{"compound": "orthorhombic CaSn2O3", "space_group": "Pnma, orthorhombic", "method": "r²SCAN+D3(BJ)", "unit-cell volume [Å³]": 430.6, "number of formula units Z": 4}
{"compound": "orthorhombic In5P3Sb2", "space_group": "Imm2, orthorhombic", "method": "GGA-PBEsol", "volume of the conventional unit cell [Å³]": 574.7, "number of formula units Z": 2}
{"compound": "hexagonal BaMn3As3", "space_group": "P6_3/m, hexagonal", "method": "r²SCAN", "remark": "doubtful: it relaxed to a cell whose proportions differ from the given one's by over 8%", "unit cell volume (Z = 2) [Å³]": 320.4}
{"compound": "CaCu2GeS4", "space_group": "I-42m", "method": "GGA-PBEsol", "conventional cell volume (Z = 2) [Å³]": 319.7, "volume per atom [Å³]": 19.98}
{"compound": "α-quartz GeO2", "space_group": "P3_121, trigonal", "method": "PET-MAD-S 1.6 (machine-learned potential)", "unit-cell volume (9 atoms) [Å³]": 123.2}
{"compound": "tetragonal La2Au3ZnGa4", "space_group": "P-4m2, tetragonal", "method": "r²SCAN", "cell volume V (Z = 1) [Å³]": 205.4, "volume per atom [Å³]": 20.54}
{"compound": "monoclinic Ga2RuOS2", "space_group": "Cm, monoclinic", "method": "r²SCAN+rVV10", "conventional cell volume [Å³]": 201.6, "number of formula units Z": 2, "volume per atom [Å³]": 16.80}
{"compound": "orthorhombic Y3HgSe2", "space_group": "Immm, orthorhombic", "method": "r²SCAN+rVV10", "unit-cell volume [Å³]": 301.0, "number of formula units Z": 2}
{"compound": "orthorhombic Pd5PtGe3", "space_group": "Amm2, orthorhombic", "method": "r²SCAN", "unit cell volume (Z = 2) [Å³]": 272.7, "volume per atom [Å³]": 15.15}
{"compound": "trigonal YZnCCl", "space_group": "P-3m1, trigonal", "method": "HSE06+D3", "volume of the conventional unit cell (Z = 2) [Å³]": 134.9}
{"compound": "monoclinic Rb3NaMgTeO6", "space_group": "C2, monoclinic", "method": "r²SCAN", "unit cell volume (Z = 2) [Å³]": 355.0}
{"compound": "rhombohedral Ta2Nb2MoC5", "space_group": "R-3m, rhombohedral", "method": "PET-MAD-S 1.6 (machine-learned potential)", "volume of the conventional unit cell (hexagonal axes) [Å³]": 331.5, "number of formula units Z": 3}